Calculated properties

LaRh2PdGa4 (R-3m) was studied in r²SCAN, where its E_above_hull equals 80 meV per atom, its cohesion energy equals 4.51 eV atom⁻¹, its D(E$_{F}$) equals 0.43 per eV per atom, its band-structure Sommerfeld coefficient γ$_{band}$ equals 8.16 mJ/(mol K²) and its ρ equals 8.62 g/cc. orthorhombic Ru$_{6}$ZrY$_{5}$ (Immm) was studied in r²SCAN, where its E_above_hull equals 30 meV per atom, its cohesion energy equals 5.71 eV atom⁻¹, its D(E$_{F}$) equals 0.53 per eV per atom, its band-structure Sommerfeld coefficient γ$_{band}$ equals 14.9 mJ/(mol K²) and its ρ equals 8.28 g/cc. Within r²SCAN, cubic TaPdBa$_{2}$O$_{6}$ (Fm$\bar{3}$m) is found to have an E_above_hull of 46 meV per atom, a cohesion energy of 5.89 eV atom⁻¹, a D(E$_{F}$) of 0.13 per eV per atom, a band-structure Sommerfeld coefficient γ$_{band}$ of 3.0 mJ/(mol K²), a ρ of 7.95 g/cc and an E$_{form}$ (SOC) of -2.574 eV atom⁻¹. Within r²SCAN+rVV10, LaAuTeS (R-3m) is found to have an E_above_hull of 99 meV per atom, a cohesion energy of 4.79 eV atom⁻¹, a D(E$_{F}$) of 0.014 per eV per atom, a band-structure Sommerfeld coefficient γ$_{band}$ of 0.12 mJ/(mol K²), a ρ of 7.28 g/cc and an E$_{form}$ (SOC) of -1.378 eV atom⁻¹. Within r²SCAN, TiVGeC (P-6m2) is found to have an E_above_hull of 15 meV per atom, a cohesion energy of 5.91 eV atom⁻¹, a D(E$_{F}$) of 0.49 per eV per atom, a band-structure Sommerfeld coefficient γ$_{band}$ of 4.60 mJ/(mol K²) and a ρ of 6.10 g/cc. Within r²SCAN, monoclinic ZnAg$_{2}$Sc$_{8}$ (C2/m) is found to have an E_above_hull of 26 meV per atom, a cohesion energy of 3.75 eV atom⁻¹, a D(E$_{F}$) of 0.41 per eV per atom, a band-structure Sommerfeld coefficient γ$_{band}$ of 10.8 mJ/(mol K²) and a ρ of 4.39 g/cc. Ni15ZnGe4 (P4/mmm) was studied in r²SCAN, where its E_above_hull equals 5 meV per atom, its cohesion energy equals 4.56 eV atom⁻¹, its D(E$_{F}$) equals 0.54 per eV per atom, its band-structure Sommerfeld coefficient γ$_{band}$ equals 25.6 mJ/(mol K²) and its ρ equals 9.30 g/cc. tetragonal TiMg$_{4}$Sc$_{5}$ (P4/mmm) was studied in r²SCAN, where its E_above_hull equals 38 meV per atom, its cohesion energy equals 3.16 eV atom⁻¹, its D(E$_{F}$) equals 0.78 per eV per atom, its band-structure Sommerfeld coefficient γ$_{band}$ equals 18.5 mJ/(mol K²) and its ρ equals 2.69 g/cc. orthorhombic Pd$_{2}$Ca$_{3}$Ge$_{7}$ (Cmmm) was studied in r²SCAN, where its E_above_hull equals 113 meV per atom, its cohesion energy equals 3.95 eV atom⁻¹, its D(E$_{F}$) equals 0.43 per eV per atom, its band-structure Sommerfeld coefficient γ$_{band}$ equals 12.2 mJ/(mol K²) and its ρ equals 5.74 g/cc. Within r²SCAN, tetragonal Ir$_{2}$NiSc$_{3}$ (P4/mmm) is found to have an E_above_hull of 20 meV per atom, a cohesion energy of 6.07 eV atom⁻¹, a D(E$_{F}$) of 0.45 per eV per atom, a band-structure Sommerfeld coefficient γ$_{band}$ of 6.30 mJ/(mol K²), a ρ of 9.82 g/cc and an E$_{form}$ (SOC) of -0.891 eV atom⁻¹. Within r²SCAN, orthorhombic NiCa$_{2}$B$_{10}$ (Pbam) is found to have an E_above_hull of 7 meV per atom, a cohesion energy of 5.90 eV atom⁻¹, a D(E$_{F}$) of 0.06 per eV per atom, a band-structure Sommerfeld coefficient γ$_{band}$ of 1.9 mJ/(mol K²) and a ρ of 3.17 g/cc. Within r²SCAN, hexagonal CrZrAs (P$\bar{6}$2m) is found to have an E_above_hull of 141 meV per atom, a cohesion energy of 4.76 eV atom⁻¹, a D(E$_{F}$) of 0.66 per eV per atom, a band-structure Sommerfeld coefficient γ$_{band}$ of 4.68 mJ/(mol K²) and a ρ of 7.19 g/cc. Within r²SCAN, orthorhombic Sc$_{9}$S$_{2}$ (Cmc2$_{1}$) is found to have an E_above_hull of 112 meV per atom, a cohesion energy of 4.49 eV atom⁻¹, a D(E$_{F}$) of 0.63 per eV per atom, a band-structure Sommerfeld coefficient γ$_{band}$ of 16.2 mJ/(mol K²) and a ρ of 3.34 g/cc. orthorhombic PtIr$_{4}$ (Immm) was studied in r²SCAN, where its E_above_hull equals 45 meV per atom, its cohesion energy equals 6.79 eV atom⁻¹, its D(E$_{F}$) equals 0.98 per eV per atom, its band-structure Sommerfeld coefficient γ$_{band}$ equals 11.55 mJ/(mol K²), its ρ equals 22.22 g/cc and its E$_{form}$ (SOC) equals 0.044 eV atom⁻¹. tetragonal ZnZrGe (I4/mmm) was studied in r²SCAN, where its E_above_hull equals 0.0 meV per atom, its cohesion energy equals 4.28 eV atom⁻¹, its D(E$_{F}$) equals 0.36 per eV per atom, its band-structure Sommerfeld coefficient γ$_{band}$ equals 2.55 mJ/(mol K²) and its ρ equals 7.31 g/cc. tetragonal Al$_{2}$AuY$_{3}$ (P4/mmm) was studied in r²SCAN, where its E_above_hull equals 63 meV per atom, its cohesion energy equals 4.41 eV atom⁻¹, its D(E$_{F}$) equals 0.61 per eV per atom, its band-structure Sommerfeld coefficient γ$_{band}$ equals 8.58 mJ/(mol K²), its ρ equals 6.10 g/cc and its E$_{form}$ (SOC) equals -0.590 eV atom⁻¹.